Calculated properties

Within r2SCAN+SOC, hexagonal TaNbInC (space group P-6m2) is found to have a cell volume of 125.4 Å³ and a number of atoms in the cell of 8. B1 KH was studied in PET-OMAD-S (machine-learned potential), where its unit cell volume equals 176.2 Å³ and its number of atoms in the cell equals 8. Within DFT (r2SCAN), MgCoNi2B2 (space group P62) is found to have a unit-cell volume (Z = 3) of 175.3 Å³ and a volume per atom of 9.740 Å³. Within DFT (PBEsol), monoclinic Cd5HgS3TeSe2 (space group Cm) is found to have a unit cell volume of 660.2 Å³ and a number of formula units Z of 2. tetragonal Bi2MgTiO6 (space group P4mm) was studied in DFT (r2SCAN), where its cell volume equals 133.0 Å³ and its number of atoms in the cell equals 10. Zr2AlSb3 (space group P-4m2) was studied in vdW-DF-cx, where its volume of the conventional unit cell (Z = 1) equals 133.3 Å³ and its volume per atom equals 22.22 Å³. rhombohedral CdTlAs3O6 (space group R3) was studied in SevenNet-0 (machine-learned potential), where its cell volume (hexagonal axes, 33 atoms) equals 716.2 Å³. BaAgSb (space group P63/mmc) was studied in PET-OMAD-S (machine-learned potential), where its volume of the conventional unit cell (6 atoms) equals 182.7 Å³. Within r2SCAN+U, SrRuO3(O2) (space group P-1) is found to have a unit cell volume of 203.8 Å³ and a number of formula units Z of 2. Cs2CuAuBr6 (space group I4/mmm) was studied in hybrid DFT (HSE06), where its unit-cell volume equals 702.9 Å³, its number of formula units Z equals 2 and its volume per atom equals 35.14 Å³. Within PBE0, ZnPbP2 (space group I-42d) is found to have a conventional cell volume (Z = 4) of 382.2 Å³. Y3GeC (space group Pm-3m) was studied in DFT (r2SCAN), where its unit-cell volume (Z = 1) equals 111.3 Å³. Within hybrid DFT (HSE06), tetragonal CdIn2SnAs4 (space group I-42m) is found to have a volume of the unit cell (16 atoms) of 454.5 Å³. rhombohedral CsSbSe2 (space group R-3m) was studied in DFT (r2SCAN), where its conventional cell volume (hexagonal axes) equals 395.0 Å³, its number of formula units Z equals 3 and its volume per atom equals 32.92 Å³. Within PET-OMAD-S (machine-learned potential), monoclinic Ga4SbP3As2 (space group Cm) is found to have a cell volume V of 454.2 Å³ and a number of formula units Z of 2. Within RPBE, L12 La3In (space group Pm-3m) is found to have a unit cell volume (Z = 1) of 136.3 Å³. tetragonal SrAl3Ga (space group I-4m2) was studied in PET-OMat-S (machine-learned potential), where its conventional cell volume (Z = 2) equals 223.4 Å³. monoclinic Mn3Co2IrSi6 (space group C2/m) was studied in hybrid DFT (HSE06), where its cell volume V (24 atoms) equals 258.0 Å³ and its volume per atom equals 10.75 Å³. Within hybrid DFT (HSE06), rhombohedral ordered ZnSe0.5S0.5 (space group R3m) is found to have a volume of the conventional unit cell (hexagonal axes) of 258.4 Å³ and a number of atoms in the cell of 12. monoclinic LaGa2AlSb4 (space group C2/m) was studied in vdW-DF-C09, where its unit cell volume (16 atoms) equals 419.0 Å³. trigonal In7Sn2 (space group P-31m) was studied in DFT (LDA), where its unit cell volume equals 225.9 Å³ and its number of atoms in the cell equals 9. tetragonal In2GaAlP4 (space group I-42m) was studied in DFT (r2SCAN), where its cell volume equals 366.7 Å³, its number of formula units Z equals 2 and its volume per atom equals 22.92 Å³. Within DFT (r2SCAN), monoclinic NaHS (space group Cc) is found to have a unit cell volume of 264.0 Å³, a number of formula units Z of 4 and a volume per atom of 22.00 Å³. orthorhombic ordered Ta2.5Nb1.5Pt (space group Amm2) was studied in MACE-MPA-0 (machine-learned potential), where its unit cell volume equals 353.1 Å³ and its number of atoms in the cell equals 20.